Crystal & Symmetry & System & Method & Remark & Result & lab value \\
\hline
Pd$_2$Zr$_4$N & Fd$\bar{3}$m, no. 227 & - & r²SCAN & - & formation energy per atom -1.01 eV per atom & - \\
FrHI4 & P-1 & - & r2SCAN+rVV10 & - & ΔE$_{hull}$ 17 meV/atom; calculated density 4.94 g/cm³; formation energy E$_f$ calculated with spin–orbit coupling (SOC) -0.596 eV per atom & - \\
cubic VH$_2$(111)/tetragonal Nb$_3$Si$_2$(111) & - & - & r2SCAN+rVV10 & - & work of separation (WoS) 2.80 J m⁻²; shortest distance across the interface 1.93 Å; Φ(film) − Φ(substrate) 0.454 eV & - \\
amorphous Ta0.8La0.2O2.3 on InAs & - & - & r2SCAN with hybrid band edges & a learned potential made the glass; this method failed its lab check & conduction-band offset ΔE$_c$ (insulator relative to the semiconductor) 2.862 eV; valence-band offset ΔE$_v$ (barrier for holes) 2.591 eV & - \\
ZnNdB$_5$O$_{10}$ & P2$_1$/c, no. 14 & - & r²SCAN & 4f levels left out & ΔE$_{hull}$ 0.0 meV/atom; calculated density 4.51 g/cm³ & - \\
Pd$_3$LaP & Aea2, no. 41 & - & r²SCAN & - & N_5d(E$_F$) of La in states/(eV·La atom) 0.20; N_4f(E$_F$) of La in states/(eV·La atom) 0.019; N_4d(E$_F$) of Pd in states/(eV·Pd atom) 0.12; N_3p(E$_F$) of P in states/(eV·P atom) 0.19 & - \\
CrNaF$_4$ & P2$_1$/c, no. 14 & - & HSE06 & - & theoretical energy gap 5.32 eV & - \\
Pt$_5$Rh$_2$Mo$_2$ & C2/m, no. 12 & - & r²SCAN & - & L* value 88; a* (CIELAB colour) 0.00; color parameter b* 0.00; C*$_{ab}$ 0.00 & - \\
Al$_2$GaSb$_3$ & Cc, no. 9 & silicon on the gallium site, in the growth environment that most promotes this defect & r2SCAN+rVV10 with HSE06 band edges & - & formation energy at the VBM for charge state +1 0.16 eV; formation energy at the VBM for charge state 0 1.64 eV; formation energy at the VBM for charge state -1 2.85 eV & - \\
Cr$_2$OTeCl$_2$ & Pmmn, no. 59 & under an applied pressure of 1 GPa & PBEsol & - & average DOS within approximately ±0.4 eV of the Fermi level 0.480 states/eV per atom; DOS spin polarization near E$_F$ 88.49 %; max. atomic spin moment m$_s$ 3.802 Bohr magnetons & - \\
ZrO$_2$–Ta$_2$O$_5$–Al$_2$O$_3$–HfO$_2$ glass (43.5 mol% ZrO$_2$, 18.4 mol% Ta$_2$O$_5$, 17.7 mol% Al$_2$O$_3$, 20.4 mol% HfO$_2$) & - & - & r2SCAN+rVV10 & a learned potential made the glass & mean Z*_Al 3.05 e; mean Z*_Hf 5.02 e; mean Z*_O -2.36 e; mean Z*_Ta 5.78 e; mean Z*_Zr 5.15 e & - \\
Zn$_2$Au$_2$Ba$_3$P$_4$ & P$\bar{3}$m1, no. 164 & under an applied pressure of 8 GPa & LDA & - & average DOS within approximately ±0.4 eV of the Fermi level 0.163 states/eV per atom & - \\
Sn$_2$Pt$_5$Ba & Immm, no. 71 & - & r²SCAN & - & theoretical electronic band gap E$_g$ with SOC included 0.00 eV & - \\
CuCaBa$_3$ & Pm$\bar{3}$m, no. 221 & - & r²SCAN & - & N_5d(E$_F$) of Ba in states/(eV·Ba atom) 0.80; N_3d(E$_F$) of Ca in states/(eV·Ca atom) 0.53; N_3d(E$_F$) of Cu in states/(eV·Cu atom) 0.029 & - \\
Cu$_2$CaSiS$_4$ & I$\bar{4}$2m, no. 121 & - & PET-MAD-S 1.6 (machine-learned potential) & - & bulk elastic modulus 62 GPa & - \\
MnWO₃ & R-3 & - & r2SCAN+U shifted to the HSE06 gap & - & theoretical optical absorption onset relative to E$_g$ 0.34 eV; direct absorption edge (α = 10 μm⁻¹) 1.60 eV; direct absorption coefficient at 589 nm 5.6 per μm; ideal solar cell efficiency for a 0.5 μm thick absorber with direct absorption only 16.4 % & - \\
C$_{12}$H$_9$Cl$_2$N$_3$O$_4$ & P$\bar{1}$, no. 2 & - & HSE06 & - & theoretical minimum direct band gap 4.00 eV; theoretical electronic band gap E$_g$ with SOC included 4.00 eV & - \\
ZnBa$_2$O$_3$ & Pnma, no. 62 & fixed Sr$_2$ZnO$_3$ cell & r2SCAN50 & - & theoretical energy gap 7.12 eV & - \\
BiInPd$_2$Ti$_2$ & I$\bar{4}$2d, no. 122 & - & r²SCAN & - & bulk elastic modulus 118 GPa & - \\
Cu$_9$Zr$_2$Y & R$\bar{3}$m, no. 166 & - & r²SCAN & - & formation energy per atom -0.15 eV per atom & - \\
In2Hf3S6 & C2/m & - & HSE06 & - & theoretical energy gap 0.00 eV & - \\
DyVO4 & I41/amd & - & r2SCAN+D3 & - & elastic stiffness constant C$_{33}$ 336 GPa; elastic stiffness constant C$_{44}$ 50.2 GPa; elastic stiffness constant C$_{66}$ 17.5 GPa & C66 = 15 GPa (tetragonal I4_1/amd, 298 K, Brillouin scattering) \\
O$_{66.67}$Si$_{33.33}$ glass & - & zinc on the silicon site, mean across sites & HSE06 & this method failed its lab check; a learned potential made the glass; HSE06 spreads holes too much in silica & (1−/2−) thermodynamic transition level above the valence band edge 3.94 eV; (1−/2−) thermodynamic transition level below the conduction band edge 3.55 eV & - \\
ZrYBa$_2$O$_6$ & Fm$\bar{3}$m, no. 225 & - & HSE06 & - & max. abs. magnetic moment per O atom (within atomic spheres) 0.18 Bohr magnetons & - \\